AgTlGeH₆ (P312, #149) / PBEsol / cell volume V 108.1 Å³ / number of atoms in the cell 9
intermetallic Fe₃Sn (Fm3̄m, #225) / PBEsol / unit cell volume 206.9 Å³ / number of formula units Z 4
Ba₂ZrGeO₆ (Fm3̄m, #225) / r²SCAN+rVV10 / unit cell volume 524.4 Å³ / number of atoms in the cell 40 / volume per atom 13.11 Å³
ZrWSn2S8 (C2/m) / PET-OMat-S (machine-learned potential) / unit cell volume (Z = 2) 581.3 Å³ / volume per atom 24.22 Å³
PbGe₂Si₅ (I4̄2m, #121) / r2SCAN / volume of the conventional unit cell (Z = 2) 364.2 Å³ / volume per atom 22.76 Å³
Al₂GaP₂As (I4mm, #107) / LDA / volume of the unit cell (12 atoms) 200.1 Å³ / volume per atom 16.68 Å³
strontium cadmium tungsten sulfide Sr₂CdWS₆ (I4/m, #87) / PBEsol / volume of the conventional unit cell (20 atoms) 446.1 Å³
intermetallic Nb₆WMo₅ (Immm, #71) / PET-MAD-S 1.6 (machine-learned potential) / cell volume V 405.4 Å³ / number of formula units Z 2 / volume per atom 16.89 Å³
intermetallic HfNi₄Cu (F4̄3m, #216) / MACE-MPA-0 (machine-learned potential) / conventional cell volume (Z = 4) 305.3 Å³
InGa2AlSb4 (Pmm2) / PET-OMAD-S (machine-learned potential) / unit cell volume (8 atoms) 240.9 Å³
Ru₃Se₅F₂ (Pca2₁, #29) / r²SCAN+rVV10 / unit cell volume (Z = 4) 666.4 Å³
HfZrTiS₃Se₃ (R3, #146) / HSE06+D3 / cell volume (hexagonal axes) 624.4 Å³ / number of atoms in the cell 27
platinum silicide Pt₂Si (I4/mmm, #139) / LDA / volume of the conventional unit cell (Z = 2) 90.22 Å³ / volume per atom 15.04 Å³
In₂NP (R3m, #160) / WC / cell volume V (hexagonal axes, 24 atoms) 493.8 Å³ / volume per atom 20.57 Å³
BSe (R-3m) / rev-vdW-DF2 / unit-cell volume (hexagonal axes) 196.5 Å³ / number of formula units Z 6
intermetallic Cs₂RbPtAu (P3m1, #156) / HSEsol / unit-cell volume (Z = 1) 203.6 Å³
intermetallic WAl₂ (P6₄22, #181) / EAM (force field) / unit cell volume (9 atoms) 147.3 Å³ / volume per atom 16.36 Å³
intermetallic TiAuIn (F4̄3m, #216) / LAK / volume of the conventional unit cell 259.6 Å³ / number of formula units Z 4
tantalum niobium antimonide TaNbSb₂ (Imm2, #44) / r2SCAN / volume of the conventional unit cell 169.6 Å³ / number of formula units Z 2
CuAu-ordered GaP₀.₅As₀.₅ / r2SCAN / cell volume V (4 atoms) 85.86 Å³
InBNSb (R3m, #160) / PET-MAD-S 1.6 (machine-learned potential) / unit-cell volume (hexagonal axes, 12 atoms) 208.4 Å³
calcium yttrium sulfide CaYS₂ (R3̄m, #166) / PBEsol / volume of the unit cell (hexagonal axes) 253.1 Å³ / number of atoms in the cell 12
La₄SnTeSe₂ (Imma, #74) / r²SCAN+rVV10 / unit cell volume (32 atoms) 1004 Å³
Cs2KYBr6 (Fm-3m) / HSE06 / volume of the conventional unit cell (Z = 4) 1669 Å³
TbRe₂SiC (Cmcm, #63) / r2SCAN / volume of the conventional unit cell (20 atoms) 310.4 Å³ / volume per atom 15.52 Å³
Hf₄AuC₂P (P6̄m2, #187) / r2SCAN / unit-cell volume 126.2 Å³ / number of formula units Z 1
lanthanum magnesium iron oxide La₂MgFeO₆ (C2/m, #12) / r²SCAN+U / unit cell volume (20 atoms) 239.4 Å³
intermetallic ZrTaTi₂ (Fm3̄m, #225) / r2SCAN / volume of the unit cell 296.8 Å³ / number of atoms in the cell 16
intermetallic ZrGaAl (Pmma, #51) / HSE06 / unit-cell volume 106.3 Å³ / number of formula units Z 2
tin cadmium zinc selenide Sn₃CdZnSe₅ (Cm, #8) / PET-OMat-S (machine-learned potential) / unit cell volume (20 atoms) 522.9 Å³
LaTaN₂O (Pmc2₁, #26) / HSE06 / cell volume 132.4 Å³ / number of atoms in the cell 10
rock-salt LiBr (Fm-3m) / SCAN / cell volume V (Z = 4) 164.7 Å³